Calculated properties

| crystal | symmetry | method | ΔEf [eV/atom] | experimental value |
|---|---|---|---|---|
| anglesite (lead sulfate) | Pnma, orthorhombic | BEEF-vdW, with its ensemble's spread | -1.44 | formation enthalpy = -1.55 eV/atom |
| LaAu4In | F-43m, cubic | MACE-MPA-0 (machine-learned potential) | -0.49 | - |
| V2Pd8Cu | C2/m, monoclinic | r²SCAN | -0.20 | - |
| Zr5Te8 | C2/m, monoclinic | r²SCAN+rVV10 | -1.08 | - |